Compound & Space group & Theory & Remark & Result \\
\hline
Ba4 Bi4 I3 & I4/mmm & optB86b-vdW & - & net magnetic moment 0.00 μB/formula unit \\
H4 Na1 Ti1 & P4/mmm & DFT (r2SCAN) & - & total spin moment 0.00 μB per formula unit \\
O8 Sb2 Ta1 V1 & P1̄ & PBE+U & - & net magnetic moment 0.00 μB/formula unit \\
Mn2 Ni1 O6 Ti1 & R3̄ & r²SCAN+U & - & net magnetic moment 0.00 μB per formula unit \\
CsSrGaF6 & F-43m & DFT-PBE & - & magnetic moment per formula unit 0.00 μB \\
Hf4 N5 Rb1 & R3̄m & r²SCAN+rVV10 & - & net moment 0.00 μB/formula unit \\
Ge1 Mn4 Ru1 & Cmmm & DFT-PBEsol & doubtful; other calculations of this phase find no net moment & net magnetic moment 1.49 μB/formula unit \\
Ge3 Hf2 Si1 & Pmma & DFT (r2SCAN) & - & total spin moment per formula unit 0.00 μB \\
CsAgRuBr5Cl & P1 & DFT-PBEsol & another spin order may be lower & magnetic moment 2.00 μB per formula unit \\
Pa1 Pt2 & I4/mmm & DFT (r2SCAN) & - & M_tot 0.00 μB per formula unit \\
γ′-AlNi₃ & - & DFT-PBE & - & total spin moment 0.73 μB per formula unit \\
Be1 Cu1 I3 & C222₁ & r²SCAN+rVV10 & - & total spin moment 0.00 μB/formula unit \\